crystal  space group  functional  remark  result
α-titanium monoxide  -  PET-MAD-S 1.6 (machine-learned potential)  -  cell volume V (Z = 10) 212.9 Å³
rhombohedral Na8Pd9Pb3  R-3m, #166  r2SCAN meta-GGA  -  cell volume V (hexagonal axes, Z = 3) 1205 Å³; volume per atom 20.08 Å³
tetragonal Au2Cu2SnSb  I4mm, #107  r2SCAN meta-GGA  -  cell volume V 221.4 Å³; number of atoms in the cell 12
rhombohedral Pb2CdSn2S5  R-3m, #166  r2SCANh  -  cell volume V (hexagonal axes) 733.2 Å³; number of atoms in the cell 30
rhombohedral TlTa(BO3)2  R-3, #148  DFT (PBEsol)  -  cell volume V (hexagonal axes, 30 atoms) 392.7 Å³
monoclinic Na3BiSb2Te6  C2/m, #12  DFT (PBEsol)  doubtful: it relaxed to a cell whose proportions differ from the given one's by over 8%  cell volume V (24 atoms) 750.4 Å³; volume per atom 31.27 Å³
Ca2SSe  R-3m  DFT (PBEsol)  -  cell volume V (hexagonal axes) 286.2 Å³; number of atoms in the cell 12; volume per atom 23.85 Å³
trigonal Bi2Se  P-3m1, #164  GFN1-xTB (tight binding)  doubtful: it relaxed to a cell whose proportions differ from the given one's by over 8%  cell volume V (Z = 4) 341.5 Å³
rhombohedral Cd3Mg2Te5  R3m, #160  PET-OMAD-S (machine-learned potential)  -  cell volume V (hexagonal axes) 1016 Å³; number of formula units Z 3
triclinic Ba2Y2Zn3Ag5  P1, #1  PET-OMat-S (machine-learned potential)  -  cell volume V (Z = 1) 305.3 Å³
Ti2Rh  I4/mmm  DFT (PBEsol)  -  cell volume V 88.87 Å³; number of formula units Z 2
titanite-type CaAlSiO4F  -  r2SCAN meta-GGA  -  cell volume V (Z = 4) 344.3 Å³; volume per atom 10.76 Å³
tetragonal Ag3CuCl4  I-42m, #121  GFN1-xTB (tight binding)  -  cell volume V 409.7 Å³; number of atoms in the cell 16
PdPt2Cu  Imma  r2SCAN meta-GGA  -  cell volume V (Z = 4) 229.8 Å³
rhombohedral Y2Rh3Cu  R-3m, #166  DFT (PBEsol)  -  cell volume V (hexagonal axes) 302.8 Å³; number of formula units Z 3
orthorhombic Ti2BiO  Immm, #71  r2SCAN meta-GGA  -  cell volume V 294.6 Å³; number of formula units Z 4